Calculated properties

When the Ge-C pair (Ge$_{Al}$–C$_{Al}$) in corundum (Al$_2$O$_3$) is calculated with HSE (remark: shallow levels aren't counted), the q$_{max}$ (most positive stable charge) is 2 e.
When Sn on Si's site next to interstitial Fe in diamond cubic Si [Fd-3m] is calculated with HSE (remark: shallow levels aren't counted), the q$_{max}$ (most positive stable charge) is 1 e and the minimum stable charge is 0 e.
We ran HSE on Ca on Al's site next to Si on Al's site in wurtzite AlN [P63mc] (remark: shallow levels aren't counted) and found that its q$_{max}$ (most positive stable charge) is 2 e and its minimum stable charge is 0 e.
When the C-C pair (C$_{B}$–C$_{B}$) in c-BN is calculated with HSE (remark: shallow levels aren't counted), the q$_{max}$ (most positive stable charge) is 2 e.
We ran HSE on the vacancy-B pair (V$_{O}$–B$_{Si}$) in Hf1 O4 Si1 [I4$_1$/amd] (remark: shallow levels aren't counted) and found that its q$_{max}$ (most positive stable charge) is 2 e.
We ran HSE on the Mg-Al pair (Mg$_{Hf}$–Al$_{Hf}$) in ordered Hf$_{0.5}$Zr$_{0.5}$O$_2$ [Pc] (ordered alloy phase) (remark: the host may rearrange around Al_Hf–Mg_Hf(+1); a lower state of Al_Hf–Mg_Hf(+1) may be missing; shallow levels aren't counted) and found that its q$_{max}$ (most positive stable charge) is 1 e.
When the Se-O pair (Se$_{P}$–O$_{P}$) in In1 P1 is calculated with HSE (remark: shallow levels aren't counted), the q$_{max}$ (most positive stable charge) is 2 e.
When the P-P pair (P$_{Si}$–P$_{Ge}$) in zinc-blende Si$_{0.5}$Ge$_{0.5}$ (ordered alloy phase) is calculated with HSE (remark: P_Ge–P_Si(+2) can rearrange into a lower defect; P_Ge–P_Si can rearrange into a lower defect; shallow levels aren't counted), the q$_{max}$ (most positive stable charge) is 2 e.
We ran HSE on Al on Ti's site in anatase TiO2 [I41/amd] (remark: the host may rearrange around Al_Ti(+1); shallow levels aren't counted) and found that its q$_{max}$ (most positive stable charge) is 1 e.
We ran HSE on the vacancy-F pair (V$_{Si}$–F$_{O}$) in sinoite (Si$_2$N$_2$O) (remark: the host may rearrange around F_O–v_Si(+1); shallow levels aren't counted) and found that its q$_{max}$ (most positive stable charge) is 1 e.